First-principles data

trigonal Cs$_{3}$TlMn$_{2}$Br$_{9}$ (P$\bar{3}$m1) by r²SCAN+U+rVV10 -> Fermi-level DOS projected onto Tl 6s orbitals (per eV per Tl atom) 0.82, Fermi-level DOS projected onto Tl 6p orbitals (per eV per Tl atom) 0.003, Fermi-level DOS projected onto Mn 3d orbitals (per eV per Mn atom) 0.092, Fermi-level DOS projected onto Br 4p orbitals (per eV per Br atom) 0.13
SrZrBr6 (C2/m) by r²SCAN+rVV10 -> energy above hull (E$_{hull}$) 41 meV atom⁻¹, atomization energy per atom 3.96 eV/atom, density ρ 4.04 g/cm^3
monoclinic TeOF$_{2}$ (P2$_{1}$) by r²SCAN+rVV10 -> linear pressure coefficient of E$_{g}$ -46.8 meV/GPa, calculated derivative of the band gap with respect to ln V 1.37 eV, calculated derivative of the smallest direct gap with respect to ln V 1.37 eV, bulk modulus 29.2 GPa
orthorhombic Yb$_{2}$Tl (Pnma) by DFT (r2SCAN) -> average QTAIM atomic volume of Yb 21.3 Å^3, average QTAIM atomic volume of Tl 45.6 Å^3
monoclinic U$_{2}$Np$_{3}$NbN$_{6}$ (C2/m) by DFT (r2SCAN) -> electronic density of states N(E$_{F}$) with SO coupling 0.76 per eV per atom
tetragonal La$_{2}$CoIrN (P4/mmm) by DFT (r2SCAN) -> CIE 1976 lightness 79, CIE a* -2, CIELAB b* 4, CIELAB chroma C* 5
tetragonal ordered In$_{0.25}$Ga$_{0.5}$Al$_{0.25}$Sb (P$\bar{4}$2m), +2% biaxial strain in the (001) plane by hybrid DFT (HSE06) -> lowest Γ-point phonon frequency excluding acoustic modes (imaginary reported as negative) 51.86 cm-1
orthorhombic MnMoTeO$_{6}$ (P2$_{1}$2$_{1}$2) by r²SCAN+U+rVV10 -> bulk modulus B$_{0}$ 68 GPa
tetragonal BaLa$_{2}$Cr$_{2}$O$_{7}$ (I4/mmm) by hybrid DFT (HSE06) -> calculated E$_{gap}$ 3.7 eV
tetragonal PrRuGe (P4/nmm) by DFT (r2SCAN) -> electric field gradient V$_{zz}$ at Ru 3.07 ×10²¹ V/m², Ru quadrupolar asymmetry parameter η$_{Q}$ 0.00, unsigned quadrupole coupling constant (QCC) of Ru 34.2 MHz, maximum ruthenium nuclear quadrupole resonance (NQR) frequency 10.3 MHz, electric field gradient V$_{zz}$ at Ge -0.67 ×10²¹ V/m², Ge quadrupolar asymmetry parameter η$_{Q}$ 0.00
SrAgIn2Sn (I4mm) by hybrid DFT (HSE06) (remark: doubtful: it includes the strain energy of another functional's geometry) -> E$_{f}$ -0.4 eV/atom
rhombohedral Cd$_{2}$Zn$_{5}$O$_{7}$ (R3m) by DFT (r2SCAN) -> unit cell dimension a 3.292 Å, unit-cell edge length c 57.89 Å, density ρ 6.085 g/cm^3, average nearest-neighbour interatomic distance 2.000 Å
N in place of Si at the interface of SiO2 on Si(111), abrupt model, 1.95×10¹⁴ per cm² by hybrid DFT (HSE06) (remark: another sort of site lies lower; energies inside the oxide are probably several eV too high; an idealized interface; this method failed its lab check) -> ΔE vs. main interface site (Si site, Si interior) 1.02 eV, relative energy (Si site in the 2nd Si atomic layer vs. main interface site) 0.00 eV, E$_{rel}$ (Si site, SiO$_{2}$ interior, main interface site = 0) 12.37 eV
orthorhombic ScRu$_{2}$Si (Cmcm) by DFT (r2SCAN) -> unsigned quadrupole coupling constant (QCC) of Ru 49.7 MHz, maximum ruthenium nuclear quadrupole resonance (NQR) frequency 13.8 MHz, electric field gradient V$_{zz}$ at Si 2.74 ×10²¹ V/m², Si quadrupolar asymmetry parameter η$_{Q}$ 0.59
hexagonal dinickel phosphide (P$\bar{6}$2m) by r²SCAN+D4 -> E$_{f}$ -0.5 eV/atom; vs expt.: formation enthalpy -44 kcal/mol, or -0.636 eV/atom (298 K)
zinc aluminate spinel, -3% biaxial strain in the (110) plane by optB88-vdW -> ΔE vs. the undeformed cell 21.51 meV atom⁻¹, mean in-plane stress (negative in compression) -11.98 GPa
monoclinic Sc$_{2}$Au$_{4}$Zn$_{3}$ (C2/m) by DFT (r2SCAN) -> hyperbolic bandwidth 0.00 eV, ⟨ε$_{2}$^inter⟩ (800–2500 nm) 46
tetragonal TmMn$_{12}$ (I$\bar{4}$m2), dilute Al solute by DFT (r2SCAN) (remark: it replaces Mn; with a chemical potential of 0.0 eV for the replaced atom) -> impurity solution energy relative to its pure element -0.62 eV
tetragonal LaAgIn$_{5}$ (P4/mmm) by r²SCAN with the coupling to phonons -> Sommerfeld constant from r2SCAN with any spin-orbit coupling correction included 11.11 mJ/(mol K²)
Ac(HF)(BF4)2F (P21/m) by DFT (r2SCAN) -> energy above hull (E$_{hull}$) 0.0 meV atom⁻¹, atomization energy per atom 5.25 eV/atom, density ρ 3.86 g/cm^3, energy of formation including the spin-orbit interaction -3.316 eV/atom
triclinic MgIn$_{2}$SeS$_{3}$ (P1) by r²SCAN+D3(BJ) (remark: doubtful: it includes the strain energy of another functional's geometry) -> energy relative to the composition-weighted average of MgIn$_{2}$Se$_{4}$ and MgIn$_{2}$S$_{4}$ in their I$\bar{4}$ forms 1.692 meV atom⁻¹
tetragonal SrCu$_{4}$Sn$_{2}$ (I4/mcm) by r²SCAN+SOC -> DOS within ~0.4 eV of E$_{F}$ 0.277 states/eV per atom
Mo(111) on CaCd$_{2}$As$_{2}$(0001) by r²SCAN+rVV10 (remark: this method failed a lab check: work of separation) -> interfacial work of separation 2.90 J/m2
monoclinic ordered Mg$_{0.6}$Zn$_{0.4}$S$_{0.2}$Se$_{0.8}$ (C2) by DFT (r2SCAN) -> calculated E$_{gap}$ 2.9 eV